Simulation summary

Ca2HfTe4 in Cmmm by r2SCAN → Fröhlich polaron coupling constant α_e of conduction-band electrons 1.63, large-polaron binding energy E_p (electrons) 33.7 meV, phonon-renormalised electron mass (Fröhlich polaron) 0.619 m₀, Fröhlich α_h 1.35, binding energy of the large hole polaron 27.7 meV, large-polaron mass m_pol (holes) 0.409 m₀
NbWC2 in Pnma by PBE → computed bandgap energy 0.00 eV